Simulation summary

Sr4Mg3Ag2 in C2/m by r²SCAN → 450 nm reflectance 63 %, 550 nm reflectance 71 %, 633 nm reflectance 72 %, 650 nm reflectance 73 %
C22H8I2O2 in P21/c by r²SCAN+rVV10 → computed smallest direct gap 0.92 eV, computed SOC-corrected band gap 0.85 eV
KGeP in P63mc, (10-10) face by r²SCAN+rVV10 → surface energy 0.63 J/m2
CaLaCuSe2S in Cmcm by r²SCAN → splitting of the top two valence bands 0.00 eV
CaInGa in P63mc by r²SCAN → imaginary part of the interband dielectric function at 3 eV 16, imaginary part of the interband dielectric function at 5 eV 4.2
Y2BiO2 in I4/mmm, point defect Ta_{Bi}, 1 of 5 replaced by GGA-PBEsol → electronic DOS in a window of about ±0.4 eV centered on the Fermi energy 0.369 states/eV per atom
LaNiSi in I41md by r²SCAN → nearest-neighbour Ni–Si distance 2.36 Å, nearest-neighbour La–Ni distance 3.06 Å
CrBiTe2 in R-3m by HSE → net magnetic moment μ 0.00 μ_B/atom